First-principles data

[HSE06 with spin–orbit coupling] Ba2LaTaO6 in C2/m, holes: absolute Seebeck coefficient S(T = 900 K) at doping level N = 1e+18 cm⁻³ = 871 uV/K, absolute Seebeck coefficient S(T = 900 K) at doping level N = 1e+19 cm⁻³ = 673 uV/K, absolute Seebeck coefficient S(T = 900 K) at doping level N = 1e+20 cm⁻³ = 475 uV/K, absolute Seebeck coefficient S(T = 900 K) at doping level N = 1e+21 cm⁻³ = 278 uV/K
[r2SCAN and r2SCAN+rVV10] Ag2SiSe3 in Cc (remark: signs depend on the cell's orientation): electro-optic coefficient r53 = -1.04 pm/V, electro-optic coefficient r51 = -0.89 pm/V, electro-optic coefficient r13 = -0.81 pm/V, electro-optic coefficient r33 = -0.23 pm/V
[r2SCAN+rVV10] a-Si0.53Al0.24B0.18Zr0.05O1.258N0.355 (remark: a learned potential made the glass): gravimetric density = 2.611 g/cm³, Young's modulus = 90.870 GPa, average cation CN = 3.957, mean bond length = 1.692 Å, formation energy = -2.487 eV atom⁻¹
[r2SCAN+rVV10] PaHBr6 in P-1: calculated bandgap energy = 2.15 eV
[the study of a defect (r2SCAN, against HSE06's band edges, with one trapped carrier's self-interaction removed)] LiAgZnGaAlS5 in No. 4, P_S: ΔH_f of the defect at E_F = E_VBM + E_g/2 in its most favorable growth limit = 0.86 eV
[r2SCAN+rVV10] BaCaMgBi2 in No. 36: vibrational free energy at 50 K = 20 meV per atom, vibrational free energy at 100 K = 12 meV per atom, vibrational free energy at 200 K = -16 meV per atom, vibrational free energy at 298 K = -57 meV per atom, vibrational free energy at 600 K = -225 meV per atom, vibrational free energy at 1000 K = -508 meV per atom
[r2SCAN, against HSE06's band edges] beta-HfB2O5, N_O: donor depth below E_c = 5.14 eV, acceptor transition level relative to the valence band maximum = 2.85 eV, N defect level depth (deepest level) = 2.85 eV
[r2SCAN+rVV10] CsBaZnBr5 in No. 15: formation energy relative to the convex hull = 98 meV per atom, cohesive energy = 3.30 eV atom⁻¹, volumetric mass density = 3.77 g/cm³
[DFT (r2SCAN)] V6RhCu in Pm-3: shear modulus μ = 97.4 GPa, Young's modulus = 254 GPa, Poisson's coefficient ν = 0.30, volumetric mass density = 7.50 g/cm³, modulus of hydrostatic compression = 215 GPa, universal elastic anisotropy index = 0.36
[DFT (r2SCAN)] Sc6GeTe5 in C2/m: shear modulus μ = 37.7 GPa, Young's modulus = 94.8 GPa, Poisson's coefficient ν = 0.26, volumetric mass density = 5.45 g/cm³, modulus of hydrostatic compression = 65.0 GPa, universal elastic anisotropy index = 0.54
[DFT (r2SCAN)] Co72B12P11Cr5 metallic glass (remark: a learned potential made the glass): harmonic vibrational heat capacity per unit mass at 100 K = 0.230 J/g·K, harmonic vibrational heat capacity per unit mass at 150 K = 0.326 J/g·K, harmonic vibrational heat capacity per unit mass at 200 K = 0.382 J/g·K, harmonic vibrational heat capacity per unit mass at 250 K = 0.417 J/g·K, harmonic vibrational heat capacity per unit mass at room temperature = 0.439 J/g·K, harmonic vibrational heat capacity per unit mass at 400 K = 0.464 J/g·K
[DFT (PBEsol)] LuB2C in Pbam, (010) surface, 13.5 Å film: calculated bandgap energy = 0.00 eV
[DFT (r2SCAN)] Ca3WN4 in No. 62: formation energy relative to the convex hull = 0.0 meV per atom, cohesive energy = 5.44 eV atom⁻¹, volumetric mass density = 4.83 g/cm³, energy of formation including the spin-orbit interaction = -1.267 eV atom⁻¹
[DFT (r2SCAN)] Ag2Mn2InS6 in No. 12: average Bader volume of Ag = 18.1 Å^3, average Bader volume of Mn = 9.9 Å^3, average Bader volume of In = 14.5 Å^3, average Bader volume of S = 23.6 Å^3
[HSE06 with spin–orbit coupling] NaBeSb in P63/mmc: σ_aa/τ at zero doping and T = 900 K = 0.0067 ×10¹⁸ per Ω m s, c-axis electrical conductivity per relaxation time σ/τ of the undoped material at 900 K = 0.0029 ×10¹⁸ per Ω m s
[hybrid DFT (HSE06)] bismuth tribromide in No. 167: calculated bandgap energy = 2.37 eV